compound  space group  functional  result
ScBN2  C2/m  PET-OMat-S (machine-learned potential)  conventional cell volume (Z = 4) 149.9 Å³
Hf2TaNbCr8  P-4m2  MS-B86bl  unit cell volume 167.6 Å³; number of formula units Z 1
rock-salt lanthanum monosulfide  Fm-3m  HSEsol  volume of the conventional unit cell (Z = 4) 196.2 Å³
BaSrCdAs2  Cmc21  r2SCAN+D3(BJ)-ATM  volume of the unit cell 602.3 Å³; number of formula units Z 4
K2Zn3O4  C2/c  HSE  unit cell volume (Z = 4) 532.4 Å³
ScTiSi  P4/nmm  WC  unit cell volume 105.9 Å³; number of atoms in the cell 6
Zn2SeS  R3m  GGA-PBEsol  unit cell volume (hexagonal axes) 208.8 Å³; number of formula units Z 3
ordered Nb0.5Ta0.5TiO4  C222  MACE-MPA-0 (machine-learned potential)  unit cell volume 300.0 Å³; number of atoms in the cell 24
ZnHgAl  P4/nmm  r²SCAN  unit cell volume (Z = 2) 111.8 Å³
quartz-type germanium dioxide  -  GGA-PBEsol  conventional cell volume 122.2 Å³; number of formula units Z 3
yttrium hafnate (Y2Hf2O7)  C2/m  GGA-PBEsol  volume of the unit cell (22 atoms) 349.8 Å³
ordered As2Se0.5S0.5  Pc  r2SCAN+D3(BJ)  unit-cell volume (12 atoms) 264.7 Å³; volume per atom 22.06 Å³
CaMgAg2Au3  C2  r2SCAN+SOC  unit-cell volume 271.0 Å³; number of formula units Z 2
IrNb4S8  P63/mmc  r²SCAN  unit cell volume 462.0 Å³; number of atoms in the cell 26
VCuZn6  P4/mmm  r²SCAN  cell volume (Z = 1) 109.5 Å³
SrPdP  Amm2  HSE  cell volume V (Z = 2) 132.2 Å³
TiAg2  P4/nmm  LDA  cell volume 96.23 Å³; number of atoms in the cell 6
rhodium aluminide (RhAl)  R-3m  GGA-PBEsol  unit-cell volume (hexagonal axes, Z = 3) 82.83 Å³; volume per atom 13.80 Å³
AlB2-type ThAl2  -  GGA-PBE  conventional cell volume 70.26 Å³; number of formula units Z 1
SiGe  P63mc  r²SCAN  unit cell volume 170.3 Å³; number of formula units Z 4
Ba2AlSbO6  Fm-3m  GGA-PBEsol  cell volume 501.9 Å³; number of formula units Z 4
Y4C2Cl5  Immm  r2SCAN+rVV10  cell volume (22 atoms) 460.0 Å³
CuAl3  Pnma  r²SCAN  cell volume (Z = 4) 242.4 Å³
Ba2Y2Sc6In4O3  I-4m2  r²SCAN  cell volume 781.7 Å³; number of formula units Z 2; volume per atom 22.99 Å³
In5P4Sb  I-4m2  r²SCAN  volume of the conventional unit cell 549.2 Å³; number of formula units Z 2
HfFe4Au  F-43m  LDA  unit cell volume (24 atoms) 301.0 Å³
ScRh2  Fd-3m  r²SCAN  cell volume V 388.3 Å³; number of atoms in the cell 24
Mg3La  Fm-3m  LDA  volume of the conventional unit cell (16 atoms) 394.6 Å³
CsKNa2Te2  P4mm  GGA-PBEsol  cell volume V 221.8 Å³; number of atoms in the cell 6
NaTbS2  R-3m  PBE0-1/3  volume of the conventional unit cell (hexagonal axes, Z = 3) 274.5 Å³
Nb3Bi  P4/nmm  r²SCAN  cell volume V 172.7 Å³; number of formula units Z 2; volume per atom 21.59 Å³
ScZn2  P-62m  r²SCAN  volume of the conventional unit cell 152.8 Å³; number of atoms in the cell 9; volume per atom 16.98 Å³